Pd3Se4 [Fd-3m, no. 227] by BEEF-vdW -> volume of the conventional unit cell 1236 Å³, number of atoms in the cell 56
AgF6KPd [F-43m, no. 216] by r2SCAN meta-GGA -> volume of the conventional unit cell 510.5 Å³, number of formula units Z 4
MnPd3Au4 [Immm] by MACE-MPA-0 (machine-learned potential) -> volume of the conventional unit cell 266.6 Å³, number of formula units Z 2, volume per atom 16.66 Å³
BaBe5P4 [I-4m2] by r2SCAN meta-GGA -> volume of the conventional unit cell 311.0 Å³, number of atoms in the cell 20
I6LiRb2Y [Fm-3m, no. 225] by HSE06 hybrid DFT -> volume of the conventional unit cell (40 atoms) 1708 Å³
CaCu3O12Ta2Ti2 [Pn-3, no. 201] by r2SCAN meta-GGA -> volume of the conventional unit cell (40 atoms) 424.8 Å³
wurtz-stannite AgCd2GaS4 by PBE+D3 -> volume of the conventional unit cell 370.7 Å³, number of atoms in the cell 16, volume per atom 23.17 Å³
Ba2Ir3NiSn4 [P-4m2, no. 115] by r2SCAN meta-GGA -> volume of the conventional unit cell (Z = 1) 232.0 Å³
Ti3FeAs2 [P-4m2] by r2SCAN meta-GGA -> volume of the conventional unit cell 91.02 Å³, number of atoms in the cell 6
CuF3Tl [Pm-3m, no. 221] by r2SCAN meta-GGA -> volume of the conventional unit cell (Z = 1) 68.38 Å³
Co4GeHf2Si3 [Amm2, no. 38] by DFT (PBEsol) -> volume of the conventional unit cell 264.6 Å³, number of atoms in the cell 20
Al4CO4 [Cm] by r2SCAN meta-GGA -> volume of the conventional unit cell (Z = 2) 223.4 Å³, volume per atom 12.41 Å³